First-principles data

When K2 S5 Sn2 [C2/c] is calculated with r2SCAN+rVV10, the mean Bader charge (K) is 0.83 e, the mean Bader charge (Sn) is 1.61 e and the mean Bader charge (S) is -0.98 e.
We ran r2SCAN on B3 Ni1 Rh3 [R-3] and found that its mean Bader charge (Ni) is 0.21 e, its mean Bader charge (Rh) is -0.13 e and its mean Bader charge (B) is 0.06 e.